First-principles data

We ran DFT-r2SCAN on Cu2C3S3 (P-1, triclinic) and found that its C24 is -24.3 GPa, its C25 is -3.8 GPa, its C26 is -40.7 GPa, its C34 is 10.2 GPa, its C35 is -24.4 GPa and its C36 is -7.0 GPa.
We ran DFT-r2SCAN on Sr3Al11 (Immm, orthorhombic) and found that its C11 is 103 GPa, its C12 is 35.3 GPa, its C13 is 37.9 GPa, its C22 is 95.7 GPa, its C23 is 35.0 GPa and its C33 is 93.2 GPa.
We ran DFT-r2SCAN on Sr6Sc2Al4O15 (C2) and found that its C44 is 75.6 GPa, its C55 is 80.0 GPa, its C66 is 61.4 GPa, its C15 is -3.4 GPa, its C25 is 3.2 GPa and its C35 is -2.1 GPa.
When niobium oxytrifluoride (Cmcm, orthorhombic) is calculated with r2SCAN+rVV10, the C11 is 46.8 GPa, the C12 is 6.8 GPa, the C13 is 10.3 GPa, the C22 is 246 GPa, the C23 is 176 GPa and the C33 is 255 GPa.